BeGa₂GeAs₄(102) slab [I-42m]; r2SCAN+rVV10; E_vac − E_VBM 5.19 eV
ScHf₂Co₃ [P4/mmm]; r2SCAN meta-GGA (remark: metallic, and in good metals electrons carry most of the heat); ratio of bulk modulus to shear modulus 1.68; longitudinal sound velocity v_L 4.91 km s⁻¹; transverse elastic wave velocity v_t 2.83 km s⁻¹; average speed of sound 3.14 km s⁻¹; θ_D 373 K; amorphous limit of the lattice thermal conductivity 0.93 W/m-K
W₃ReO₁₂ [I4mm]; r2SCAN meta-GGA; mean density of states in a window of roughly ±0.4 eV centred on E_F 0.155 states/eV per atom
K₃Ir₅In₂Sn₈ [P-3m1], spin-unpolarized; r2SCAN+rVV10; ΔE_f -0.24 eV/atom
Cs₂CrTe₃O₁₂ [R-3m]; r2SCAN meta-GGA; average QTAIM charge of Cs 0.91 e; average QTAIM charge of Cr 2.15 e; average QTAIM charge of Te 3.48 e; average QTAIM charge of O -1.20 e
Y2MgPd4Ge3 [P-4m2]; r2SCAN meta-GGA; average QTAIM atomic volume of Y 16.2 Å3; average QTAIM atomic volume of Mg 5.9 Å3; average QTAIM atomic volume of Pd 22.5 Å3; average QTAIM atomic volume of Ge 19.0 Å3
LiSr2AsO [P4/mmm]; SevenNet-0+D3(BJ) (machine-learned potential); minimum optical phonon frequency ω_min at the Γ point (imaginary modes negative) 54.22 cm⁻¹
Sc₇NiI₁₂ [R-3], neutral I_{Sc} (6-fold site), 40-atom host supercell; DFT (PBEsol); computed energy gap between occupied and unoccupied states 0.058 eV
LiPrO₂ [P2₁/c]; r2SCAN meta-GGA; wavenumber of the highest-lying longitudinal polar phonon 667 cm⁻¹
MgNi₂Zn₃ [P6/mmm]; r2SCAN meta-GGA; average volume per atom 14.3 Å³ per atom
KLiNpBr6 [P-31c]; r2SCAN+rVV10; m_e* 47.00 m_0
Gd₃WO₆(BO₃) [P6₃]; r2SCAN meta-GGA; shear modulus G 62.5 GPa; elastic modulus 162 GPa; Poisson's ratio (μ) 0.30; D_calc 7.84 g/cm³; B 134 GPa; universal anisotropy factor A_U 0.04
YTa₂Ge₂ [I4/mmm]; mBEEF; average volume per atom 19.0 Å³ per atom
Nd₂W₂O₇(TeO₃)₂ [P-1]; r2SCAN meta-GGA; ΔE_f -2.41 eV/atom
Sr₂TaWO₆ [Fm-3m]; r2SCAN+U; 5d orbital population per W atom (occupied states) 4.0; occupied W 5d band centre relative to the VBM -3.83 eV; 5d orbital population per Ta atom (occupied states) 2.5; occupied Ta 5d band centre relative to the VBM -6.49 eV; 2p orbital population per O atom (occupied states) 5.1; occupied O 2p band centre relative to the VBM -5.22 eV
double perovskite barium zinc tungstate; HSE06 hybrid DFT; computed minimum vertical gap between the valence and conduction bands 4.56 eV